| Crystal | Space group | Case | Theory | Result |
|---|---|---|---|---|
| Ru$_{4}$SiGe | Pmn2$_{1}$, no. 31 | - | PBEsol+DMFT | electronic heat capacity coefficient 15.894 mJ/(mol K²) |
| Y2NCl3 | Pbcn | - | DFT-r2SCAN | isochoric molar heat capacity at 50 K 37.8 J/(mol K); isochoric molar heat capacity at 100 K 82.8 J/(mol K); isochoric molar heat capacity at 200 K 119.4 J/(mol K); isochoric molar heat capacity at 298 K 133.2 J/(mol K); isochoric molar heat capacity at 600 K 145.2 J/(mol K); isochoric molar heat capacity at 1000 K 148.2 J/(mol K) |
| BaNiPF | P4/nmm, no. 129 | +0.8% (001) biaxial strain | PBEsol+DMFT | electronic heat capacity coefficient 3.500 mJ/(mol K²) |
| Cu3TiBr2F6 | C2/m | - | r2SCAN+U | energy above the convex hull 53 meV per atom; Fermi-level density of states 0.30 per eV per atom; bare Sommerfeld coefficient 8.4 mJ/(mol K²); crystal density 3.87 g/cm³ |
| TiCoRhCu | Pmmm | - | DFT-r2SCAN | energy above the convex hull 63 meV per atom; cohesive energy (E$_{coh}$) 5.05 eV atom⁻¹; Fermi-level density of states 0.36 per eV per atom; bare Sommerfeld coefficient 3.40 mJ/(mol K²); crystal density 8.93 g/cm³ |
| YFeGeH | P4/nmm, no. 129 | double counting: fixed, bands: pbesol, kelvin: 600 | PBEsol+DMFT at 600 K with a fixed double counting | spectral weight on magnetic ions normalised to the total at the poorer edge of the DMFT energy gap, assigned 0 if there is no gap or a broad band sets it 0.00 %; electronic heat capacity coefficient by DMFT 16 mJ/(mol K²) |
| SrLa5Sb6 | C2/m | - | r2SCAN+rVV10 | energy above the convex hull 38 meV per atom; cohesive energy (E$_{coh}$) 4.74 eV atom⁻¹; Fermi-level density of states 0.43 per eV per atom; bare Sommerfeld coefficient 12.1 mJ/(mol K²); crystal density 5.95 g/cm³; formation energy per atom including spin-orbit coupling -1.433 eV atom⁻¹ |
| Na$_{2}$GaAs$_{2}$ | C2/m, no. 12 | - | DFT-r2SCAN | energy above the convex hull 77 meV per atom; cohesive energy (E$_{coh}$) 2.62 eV atom⁻¹; Fermi-level density of states 0.16 per eV per atom; bare Sommerfeld coefficient 1.90 mJ/(mol K²); crystal density 3.79 g/cm³ |